Within r2SCAN meta-GGA, Sn4ZnCu3La2 (P-4m2, No. 115) is found to have an average volume per atom of 21.8 Å³/atom.

Ge6SSeTe4 (Cm, No. 8) was studied in DFT-LDA, where its average volume per atom equals 27.1 Å³/atom.

Within HSE06 hybrid DFT, K2TlAsCl6 (R3) (+1.6% biaxial strain in the (11-20) plane) is found to have an average volume per atom of 32.9 Å³/atom.

Within r²SCAN+U+rVV10, Cr2TlCl6 (P2_1/m, No. 11) is found to have an average volume per atom of 26.5 Å³/atom.